First-principles data

crystal & symmetry & theory & result \\
\hline
Eu$_{3}$Co$_{2}$In$_{15}$ & P4/mbm, #127 & r²SCAN & average Bader charge of Eu 1.22 e; average Bader charge of Co -0.53 e; average Bader charge of In -0.17 e \\
Na2ZrTeSe2 & C2/m & r²SCAN+rVV10 & average Bader charge of Na 0.85 e; average Bader charge of Zr 2.02 e; average Bader charge of Te -1.23 e; average Bader charge of Se -1.25 e \\